DFT results

Be₂Zn₂STe₃ in P4̄m2, No. 115 by WC => computed smallest valence-to-conduction band gap at the same k-point 1.264 eV
La3Mg2Al in P4/mmm by DFT-r2SCAN => free-carrier plasma frequency 2.38 eV, rms band velocity at the Fermi level 2.85 ×10⁵ m/s, ρλ 28.0 ×10⁻¹⁶ Ω m², lowest Drude plasma frequency 2.11 eV, maximum plasma energy ħω_p 2.51 eV, ρ_0λ along the best axis 24.8 ×10⁻¹⁶ Ω m²